Compound & Symmetry & Method & Result \\
\hline
Ag10Ge3S11 & P-1 & r2SCAN & mean atomic volume 21.0 Å³/atom \\
K2O11Ta4 & R-3c & r2SCAN & pressure derivative of the band gap 18.6 meV/GPa; theoretical band gap volume deformation potential -3.50 eV; theoretical dE_g^dir/d ln V -3.58 eV; bulk modulus 189 GPa \\